{"compound": "TmNiGa4", "space_group": "Cmcm", "method": "DFT-r2SCAN", "elastic tensor component C44 [GPa]": 46.9, "elastic tensor component C55 [GPa]": 71.6, "elastic tensor component C66 [GPa]": 50.3}
{"compound": "BaPb2F6", "space_group": "Immm", "method": "PET-OMat-S (machine-learned potential)", "cell volume per atom [Å³ per atom]": 19}